First-principles data

1. NbP (P$\bar{6}$m2): DFT (PBEsol) unit cell volume 31.14 Å³, number of atoms in the cell 2, volume per atom 15.57 Å³
2. Ca$_{7}$IrN$_{6}$ (Ibam): r2SCAN meta-GGA unit cell volume (56 atoms) 896.6 Å³, volume per atom 16.01 Å³
3. Zr2GeSiO8 (C2/m): vdW-DF-C09 unit cell volume 260.2 Å³, number of formula units Z 2, volume per atom 10.84 Å³
4. MgIn$_{2}$S$_{4}$ (P3m1): r2SCAN meta-GGA unit cell volume (14 atoms) 340.2 Å³
5. CsLu$_{7}$S$_{11}$ (Cmce): revPBE unit cell volume 4017 Å³, number of atoms in the cell 152
6. Ba$_{2}$Zn$_{2}$SiPb (P$\bar{6}$m2): HSE06 hybrid DFT unit cell volume 181.5 Å³, number of atoms in the cell 6, volume per atom 30.25 Å³
7. NaNb$_{4}$O$_{6}$ (P4/mmm): r2SCAN meta-GGA unit cell volume (11 atoms) 139.8 Å³
8. SiC2N4 (Pn-3m): HSE06 hybrid DFT unit cell volume (14 atoms) 292.2 Å³
9. NiCr$_{2}$O$_{4}$ (Ima2): r2SCAN+U unit cell volume (Z = 4) 289.0 Å³
10. PbSnSSe (C2): DFT (PBEsol) unit cell volume (32 atoms) 833.4 Å³, volume per atom 26.04 Å³
11. Cd31SnSe24S8 (P1): HSEsol unit cell volume (Z = 1) 1745 Å³
12. OsPb (P2$_{1}$3): PET-MAD-S 1.6 (machine-learned potential) unit cell volume (8 atoms) 151.5 Å³
13. Bi$_{2}$O$_{3}$ (C2/c): r2SCAN+rVV10 unit cell volume (40 atoms) 654.8 Å³, volume per atom 16.37 Å³
14. NiWO4 (P2/c): r2SCAN+U unit cell volume (Z = 2) 128.6 Å³, volume per atom 10.72 Å³
15. CsYSeTe (R3m): MS-B86bl unit cell volume (hexagonal axes) 447.0 Å³, number of formula units Z 3
16. Sc$_{8}$As$_{3}$NS$_{3}$ (R$\bar{3}$m): r2SCAN meta-GGA unit cell volume (hexagonal axes, Z = 3) 866.7 Å³
17. Mo$_{2}$IrNi (Pmm2): r2SCAN+SOC unit cell volume (4 atoms) 55.76 Å³, volume per atom 13.94 Å³
18. LaY$_{2}$O$_{4}$I (P4/mmm): MS2 unit cell volume (Z = 1) 151.5 Å³
19. SrLa2Se3 (P-3m1): MS0 unit cell volume (6 atoms) 175.3 Å³
20. Sr3AlAs3 (Cmce): DFT (PBEsol) unit cell volume 1567 Å³, number of formula units Z 8, volume per atom 27.99 Å³
21. BN (Fm-3m): GFN1-xTB (tight binding) unit cell volume (8 atoms) 43.74 Å³, volume per atom 5.467 Å³
22. ScCuTe2 (P3m1): PET-OMat-S (machine-learned potential) unit cell volume (Z = 1) 105.1 Å³
23. Na (P6$_{3}$/mmc): r2SCAN+D3(BJ) unit cell volume (2 atoms) 72.53 Å³
24. In$_{4}$AlP$_{4}$Sb (R3m): PET-OMat-S (machine-learned potential) unit cell volume (hexagonal axes) 814.5 Å³, number of formula units Z 3
25. LaRhGa$_{3}$ (I4mm): HSE06 hybrid DFT unit cell volume (Z = 2) 198.6 Å³
26. Zn4Se3Te (P3m1): PET-MAD-S 1.6 (machine-learned potential) unit cell volume (8 atoms) 193.4 Å³, volume per atom 24.18 Å³
27. Li$_{2}$SrTiO$_{4}$ (I$\bar{4}$2m): r2SCAN+SOC unit cell volume 192.2 Å³, number of formula units Z 2, volume per atom 12.01 Å³
28. PdRuF$_{6}$ (R$\bar{3}$): r2SCAN meta-GGA unit cell volume (hexagonal axes) 314.6 Å³, number of atoms in the cell 24
29. RuIrCuAl (P4mm): DFT (PBEsol) unit cell volume (Z = 1) 51.94 Å³
30. Rb$_{2}$(N$_{3}$)Br (I4/mmm): r2SCAN meta-GGA unit cell volume 295.8 Å³, number of formula units Z 2, volume per atom 24.65 Å³
31. RbAc$_{2}$CuTeSe$_{3}$ (Cmcm): r2SCAN meta-GGA unit cell volume (Z = 4) 1084 Å³
32. RhSb (P6$_{3}$/mmc): r2SCAN+SOC unit cell volume (4 atoms) 76.70 Å³, volume per atom 19.17 Å³